Calculated properties

Formula & Space group & Theory & Result \\
\hline
triclinic C$_{13}$H$_{13}$N$_{3}$O$_{5}$ & P-1, #2 & r²SCAN+rVV10 & average Bader charge of C 0.20 e; average Bader charge of H 0.22 e; average Bader charge of O -0.93 e; average Bader charge of N -0.27 e \\
MgTi3V5O16 & P1 & r²SCAN+U & average Bader charge of Mg 1.76 e; average Bader charge of Ti 2.32 e; average Bader charge of V 2.11 e; average Bader charge of O -1.21 e \\
monoclinic C$_{6}$H$_{6}$S$_{6}$ & P2$_{1}$/c, #14 & r²SCAN+rVV10 & average Bader charge of C -0.19 e; average Bader charge of H 0.11 e; average Bader charge of S 0.08 e \\
tetragonal Cu$_{3}$Pt & I4/mmm, #139 & DFT (r2SCAN) & average Bader charge of Pt -0.69 e; average Bader charge of Cu 0.23 e \\
monoclinic Al$_{6}$Ga$_{2}$Zr & C2/m, #12 & DFT (r2SCAN) & average Bader charge of Zr 1.03 e; average Bader charge of Ga -0.87 e; average Bader charge of Al 0.12 e \\
rhombohedral Ge$_{3}$PSc$_{8}$Se$_{4}$ & R-3m, #166 & DFT (r2SCAN) & average Bader charge of Sc 1.64 e; average Bader charge of Ge -1.87 e; average Bader charge of P -1.85 e; average Bader charge of Se -1.41 e \\
CsCrTiF6 & C2 & r²SCAN+U & average Bader charge of Cs 0.95 e; average Bader charge of Cr 1.62 e; average Bader charge of Ti 2.20 e; average Bader charge of F -0.79 e \\
rhombohedral P$_{2}$Te$_{4}$Ti$_{5}$ & R-3m, #166 & r²SCAN+rVV10 & average Bader charge of Ti 1.41 e; average Bader charge of P -1.73 e; average Bader charge of Te -0.90 e \\
monoclinic Cl$_{8}$Fe$_{2}$Rh & Cm, #8 & r²SCAN+U+rVV10 & average Bader charge of Fe 1.46 e; average Bader charge of Rh 1.00 e; average Bader charge of Cl -0.49 e \\
tetragonal Al$_{2}$CuNiRh$_{4}$ & P4/mmm, #123 & DFT (r2SCAN) & average Bader charge of Ni 0.28 e; average Bader charge of Rh -1.12 e; average Bader charge of Cu 0.18 e; average Bader charge of Al 2.01 e \\
monoclinic MnO$_{9}$V$_{3}$ & C2/c, #15 & r²SCAN+U & average Bader charge of Mn 1.96 e; average Bader charge of V 2.32 e; average Bader charge of O -0.99 e \\
Ca3Pd8Zn & R3m & DFT (r2SCAN) & average Bader charge of Ca 1.39 e; average Bader charge of Pd -0.55 e; average Bader charge of Zn 0.23 e \\
monoclinic Ag$_{2}$Ga$_{2}$S$_{3}$Te & C2, #5 & DFT (r2SCAN) & average Bader charge of Ag 0.38 e; average Bader charge of Ga 1.17 e; average Bader charge of Te -0.46 e; average Bader charge of S -0.89 e \\
hexagonal InLa$_{3}$Li$_{3}$Si$_{2}$ & P-62m, #189 & DFT (r2SCAN) & average Bader charge of Li 0.85 e; average Bader charge of La 1.35 e; average Bader charge of In -2.26 e; average Bader charge of Si -2.17 e \\
rhombohedral CsSeTeY & R3m, #160 & r²SCAN+rVV10 & average Bader charge of Cs 0.76 e; average Bader charge of Y 1.93 e; average Bader charge of Te -1.30 e; average Bader charge of Se -1.39 e \\
tetragonal CaLaSn & I4/mmm, #139 & DFT (r2SCAN) & average Bader charge of Ca 1.16 e; average Bader charge of La 1.34 e; average Bader charge of Sn -2.21 e \\
NaAgCdF₄ & Imma & DFT (r2SCAN) & average Bader charge of Na 0.90 e; average Bader charge of Ag 0.75 e; average Bader charge of Cd 1.48 e; average Bader charge of F -0.78 e \\
orthorhombic PdSn$_{2}$Sr & Cmcm, #63 & DFT (r2SCAN) & average Bader charge of Sr 1.37 e; average Bader charge of Pd -0.96 e; average Bader charge of Sn -0.20 e \\
orthorhombic acetic acid (C$_{2}$H$_{4}$O$_{2}$) & - & r²SCAN+rVV10 & average Bader charge of C 0.81 e; average Bader charge of H 0.22 e; average Bader charge of O -1.25 e \\
tetragonal IrPaPd$_{2}$ & P4/mmm, #123 & DFT (r2SCAN) & average Bader charge of Pa 1.76 e; average Bader charge of Ir -0.90 e; average Bader charge of Pd -0.43 e \\
monoclinic CoLa$_{3}$Y & C2/m, #12 & DFT (r2SCAN) & average Bader charge of La 0.35 e; average Bader charge of Y 0.74 e; average Bader charge of Co -1.78 e \\
orthorhombic GeLa$_{2}$N & Cmcm, #63 & DFT (r2SCAN) & average Bader charge of La 1.46 e; average Bader charge of Ge -1.10 e; average Bader charge of N -1.83 e \\
monoclinic Co$_{2}$In$_{5}$Nb$_{4}$ & P2/m, #10 & DFT (r2SCAN) & average Bader charge of Nb 0.75 e; average Bader charge of Co -0.83 e; average Bader charge of In -0.27 e \\
orthorhombic AlLa$_{3}$ & Pmmn, #59 & DFT (r2SCAN) & average Bader charge of La 0.51 e; average Bader charge of Al -1.52 e \\
MnAlTe4 & P2/m & r²SCAN+rVV10 & average Bader charge of Mn 0.84 e; average Bader charge of Al 1.94 e; average Bader charge of Te -0.69 e \\
triclinic Na$_{2}$Ni$_{3}$O$_{7}$ & P-1, #2 & r²SCAN+U & average Bader charge of Na 0.89 e; average Bader charge of Ni 1.54 e; average Bader charge of O -0.91 e \\
tetragonal CuMg$_{2}$Zn & P4/mmm, #123 & DFT (r2SCAN) & average Bader charge of Mg 1.55 e; average Bader charge of Cu -1.70 e; average Bader charge of Zn -1.40 e \\
tetragonal CsGdS$_{4}$ & P4/nbm, #125 & r²SCAN+rVV10 & average Bader charge of Cs 0.81 e; average Bader charge of Gd 1.90 e; average Bader charge of S -0.68 e \\
tetragonal BCCoY & P4/nmm, #129 & DFT (r2SCAN) & average Bader charge of Y 1.87 e; average Bader charge of Co 0.00 e; average Bader charge of B 0.37 e; average Bader charge of C -2.24 e \\
tetragonal AsKRh$_{2}$Sb & I4mm, #107 & DFT (r2SCAN) & average Bader charge of K 0.79 e; average Bader charge of Rh -0.33 e; average Bader charge of Sb 0.08 e; average Bader charge of As -0.20 e \\
monoclinic SiY$_{2}$Zn & P2$_{1}$/m, #11 & DFT (r2SCAN) & average Bader charge of Y 1.57 e; average Bader charge of Zn -1.31 e; average Bader charge of Si -1.82 e \\
monoclinic AgNiO$_{8}$Tc$_{2}$ & C2/m, #12 & r²SCAN+U & average Bader charge of Ag 0.85 e; average Bader charge of Ni 1.41 e; average Bader charge of Tc 2.49 e; average Bader charge of O -0.91 e \\